Computed values

PBEsol run on hexagonal Zr₂NbC in P6̄m2, hexagonal finished: unit cell volume = 135.7 Å³, number of formula units Z = 2, volume per atom = 16.96 Å³
PBEsol run on LaSbAl2O6 in I-42m finished: unit cell volume = 211.6 Å³, number of atoms in the cell = 20, volume per atom = 10.58 Å³
r²SCAN run on tetragonal Lu₂CoGa₄Ge₂ in I4/mmm, tetragonal finished: unit cell volume (18 atoms) = 318.1 Å³
PET-MAD-S 1.6 (machine-learned potential) run on cubic titanium monosilicide (TiSi) in Fm3̄m, cubic finished: unit cell volume = 129.3 Å³, number of formula units Z = 4
r²SCAN run on CaMgNi4 in F-43m finished: unit cell volume (24 atoms) = 334.8 Å³
r2SCAN+D3(BJ) run on HI3 in P21/m finished: unit cell volume = 301.1 Å³, number of formula units Z = 2
PET-MAD-S 1.6 (machine-learned potential) run on orthorhombic Zr₃Ti₂N₅ in Immm, orthorhombic finished: unit cell volume = 223.3 Å³, number of formula units Z = 2, volume per atom = 11.16 Å³
PET-OMat-S (machine-learned potential) run on orthorhombic MnCoF₄ in Cmmm, orthorhombic (remark: not the ground state) finished: unit cell volume (Z = 2) = 155.3 Å³